Calculations on Mg2SSe [#160] with PBEsol yield a volume of the conventional unit cell (hexagonal axes) of 291.4 Å³ and a number of formula units Z of 3. Calculations on Pb2ZrTiO6 [P4/mcc] with PBEsol yield a volume of the conventional unit cell of 260.3 Å³ and a number of atoms in the cell of 20. With r2SCAN, we obtain for AgGaI4 [#82] a volume of the conventional unit cell (12 atoms) of 492.7 Å³. Calculations on GeSiC2 [#187] with r²SCAN+rVV10 yield a volume of the conventional unit cell of 60.19 Å³, a number of formula units Z of 1 and a volume per atom of 15.05 Å³.